First-principles data

| Compound | Symmetry | Theory | Remark | Result |
|---|---|---|---|---|
| KCeUS4 | Imma | r2SCAN+rVV10 shifted to the HSE06 gap | - | theoretical onset–gap separation (E_onset − E_gap) 0.14 eV; direct absorption edge (α = 10 μm⁻¹) 3.27 eV; α at 589 nm (direct transitions only) 0.00 per μm; ideal solar cell efficiency η (thickness L = 0.5 μm, direct absorption) 7.8 % |
| Ba2MnMoO6 | No. 166 | r2SCAN+U shifted to the HSE06 gap | - | theoretical onset–gap separation (E_onset − E_gap) 0.15 eV; direct absorption edge (α = 10 μm⁻¹) 2.26 eV; α at 589 nm (direct transitions only) 3.1 per μm; ideal solar cell efficiency η (thickness L = 0.5 μm, direct absorption) 20.0 % |
| Ag6ZnF8 | No. 148 | r2SCAN shifted to the HSE06 gap | - | theoretical onset–gap separation (E_onset − E_gap) 0.40 eV; direct absorption edge (α = 10 μm⁻¹) 4.21 eV; α at 589 nm (direct transitions only) 0.00 per μm; ideal solar cell efficiency η (thickness L = 0.5 μm, direct absorption) 9.1 % |
| Tl6PoO6 | No. 148 | r2SCAN shifted to the HSE06 gap | - | theoretical onset–gap separation (E_onset − E_gap) 0.10 eV; direct absorption edge (α = 10 μm⁻¹) 2.63 eV; α at 589 nm (direct transitions only) 0.00 per μm; ideal solar cell efficiency η (thickness L = 0.5 μm, direct absorption) 17.4 % |
| TlTm2CuS4 | No. 63 | r2SCAN shifted to the HSE06 gap | 4f levels left out | theoretical onset–gap separation (E_onset − E_gap) 0.60 eV; direct absorption edge (α = 10 μm⁻¹) 3.70 eV; α at 589 nm (direct transitions only) 0.00 per μm; ideal solar cell efficiency η (thickness L = 0.5 μm, direct absorption) 7.6 % |
| Ba2CeZnS5 | No. 36 | r2SCAN+rVV10 shifted to the HSE06 gap | - | theoretical onset–gap separation (E_onset − E_gap) 0.46 eV; direct absorption edge (α = 10 μm⁻¹) 2.83 eV; α at 589 nm (direct transitions only) 0.013 per μm; ideal solar cell efficiency η (thickness L = 0.5 μm, direct absorption) 12.7 % |
| LiPmSe2 | R-3m | r2SCAN shifted to the HSE06 gap | 4f levels left out | theoretical onset–gap separation (E_onset − E_gap) 1.08 eV; direct absorption edge (α = 10 μm⁻¹) 3.28 eV; α at 589 nm (direct transitions only) 0.00 per μm; ideal solar cell efficiency η (thickness L = 0.5 μm, direct absorption) 1.6 % |
| C6H6N2O2 | P21/c | r2SCAN+rVV10 shifted to the HSE06 gap | - | theoretical onset–gap separation (E_onset − E_gap) 0.13 eV; direct absorption edge (α = 10 μm⁻¹) 2.83 eV; α at 589 nm (direct transitions only) 0.00 per μm; ideal solar cell efficiency η (thickness L = 0.5 μm, direct absorption) 8.5 % |
| K2BaSnTe4 | No. 121 | r2SCAN+rVV10 shifted to the HSE06 gap | - | theoretical onset–gap separation (E_onset − E_gap) 0.71 eV; direct absorption edge (α = 10 μm⁻¹) 2.54 eV; α at 589 nm (direct transitions only) 0.38 per μm; ideal solar cell efficiency η (thickness L = 0.5 μm, direct absorption) 12.8 % |
| Tl3BiPu2Te6 | No. 12 | r2SCAN+rVV10 shifted to the HSE06 gap | - | theoretical onset–gap separation (E_onset − E_gap) 0.19 eV; direct absorption edge (α = 10 μm⁻¹) 2.01 eV; α at 589 nm (direct transitions only) 14 per μm; ideal solar cell efficiency η (thickness L = 0.5 μm, direct absorption) 25.4 % |
| Cs3LuAs2 | No. 72 | r2SCAN+rVV10 shifted to the HSE06 gap | - | theoretical onset–gap separation (E_onset − E_gap) 0.53 eV; direct absorption edge (α = 10 μm⁻¹) 2.48 eV; α at 589 nm (direct transitions only) 2.0 per μm; ideal solar cell efficiency η (thickness L = 0.5 μm, direct absorption) 16.5 % |
| Cs2NbI4Cl2 | No. 139 | r2SCAN+rVV10 shifted to the HSE06 gap | - | theoretical onset–gap separation (E_onset − E_gap) 1.15 eV; direct absorption edge (α = 10 μm⁻¹) 2.82 eV; α at 589 nm (direct transitions only) 0.0078 per μm; ideal solar cell efficiency η (thickness L = 0.5 μm, direct absorption) 5.5 % |
| ScInS2 | No. 160 | r2SCAN shifted to the HSE06 gap | - | theoretical onset–gap separation (E_onset − E_gap) 1.34 eV; direct absorption edge (α = 10 μm⁻¹) 2.28 eV; α at 589 nm (direct transitions only) 0.00 per μm; ideal solar cell efficiency η (thickness L = 0.5 μm, direct absorption) 5.2 % |
| TlTcBr6 | No. 12 | r2SCAN+rVV10 shifted to the HSE06 gap | - | theoretical onset–gap separation (E_onset − E_gap) 0.00 eV; direct absorption edge (α = 10 μm⁻¹) 0.75 eV; ideal solar cell efficiency η (thickness L = 0.5 μm, direct absorption) 19.7 % |
| MgMnSb2S4Br2 | C2/m | r2SCAN+rVV10 shifted to the HSE06 gap | - | theoretical onset–gap separation (E_onset − E_gap) 0.22 eV; direct absorption edge (α = 10 μm⁻¹) 3.06 eV; α at 589 nm (direct transitions only) 0.00 per μm; ideal solar cell efficiency η (thickness L = 0.5 μm, direct absorption) 10.5 % |
| Ag2PbGaF8 | No. 10 | r2SCAN shifted to the HSE06 gap | - | theoretical onset–gap separation (E_onset − E_gap) 0.04 eV; direct absorption edge (α = 10 μm⁻¹) 1.03 eV; α at 589 nm (direct transitions only) 0.91 per μm; ideal solar cell efficiency η (thickness L = 0.5 μm, direct absorption) 24.3 % |